| Formula | Space group | System | Theory | Remark | Result | experiment |
|---|---|---|---|---|---|---|
| LaPd5P | P4/mmm | - | vdW-DF2 | - | D(E) averaged from about 0.4 eV below to about 0.4 eV above EF 0.409 states/eV per atom | - |
| Sb2TeSe2 | R3m | Se on Sb's site, site 3a at 0 0 0 | r2SCAN+rVV10 with HSE06 band edges | - | ZPL energy for electron capture by the 0 charge state 0.38 eV; lattice reorganization energy λ (e⁻ capture, initial q = 0) 0.21 eV; average phonon energy for electron capture in charge state 0 14 meV; Huang–Rhys factor (lower bound) for electron capture in the 0 charge state 15.1; classical electron capture barrier for charge state 0 0.03 eV | - |
| TaMoW8 | P-1, No. 2 | - | HSE06 | - | lowest zone-center optical phonon frequency (negative if imaginary) 139.0 cm^-1 | - |
| Be(H2PO2)2 | P41212, No. 92 | - | r2SCAN+rVV10 | - | electron effective mass in the ab plane 3.3 m₀; c-axis electron effective mass 5.0 m₀ | - |
| InTeBr | P21/c, No. 14 | positive charge carriers (holes) | HSE06 with spin–orbit coupling | - | Seebeck coefficient (1e+18 cm⁻³ doping, 900 K) 634 uV/K; Seebeck coefficient (1e+19 cm⁻³ doping, 900 K) 437 uV/K; Seebeck coefficient (1e+20 cm⁻³ doping, 900 K) 248 uV/K; Seebeck coefficient (1e+21 cm⁻³ doping, 900 K) 103 uV/K | - |
| Zr4V3Mn5 | Amm2 | - | r2SCAN | - | elastic constant C44 69.3 GPa; elastic constant C55 45.1 GPa; elastic constant C66 43.2 GPa | - |
| In8P4As3Sb | P3m1 | - | PBEsol | - | K0 58 GPa | - |
| Mg2AlGe | P21/m | - | r2SCAN | - | 3p-projected electron count per Al site in the occupied bands 2.6; barycentre of the filled part of the Al 3p band referenced to the Fermi energy -3.58 eV; 4s-projected electron count per Ge site in the occupied bands 1.6; barycentre of the filled part of the Ge 4s band referenced to the Fermi energy -8.76 eV; 4p-projected electron count per Ge site in the occupied bands 3.9; barycentre of the filled part of the Ge 4p band referenced to the Fermi energy -3.09 eV | - |
| Cr4Mn | C2/m | - | r2SCAN | metallic, and in good metals electrons carry most of the heat | B/G 1.89; longitudinal sound velocity 4.86 km s⁻¹; transverse sound velocity 2.70 km s⁻¹; average speed of sound 3.01 km s⁻¹; Debye temperature θD 377 K; lower limit of lattice thermal conductivity 1.0 W m⁻¹ K⁻¹ | - |
| rock-salt MgS | Fm-3m, No. 225 | on the r2SCAN+D4 structure | r2SCAN | of the electrons alone, at long wavelengths | refractive index (RI) 2.21; optical anisotropy Δn 0.000 | refractive index 2.271 (at 589 nm, 298 K) |
| Ca2MnIr3(10-11) slab | R-3m, No. 166 | Ir-terminated, with Ca beneath | r2SCAN | - | workfunction 3.09 eV | - |
| CaYMg14 | P-6m2, No. 187 | - | r2SCAN | - | Ca 3d projected DOS at the Fermi level (states/eV per Ca atom) 0.68; Y 4d projected DOS at the Fermi level (states/eV per Y atom) 1.50 | - |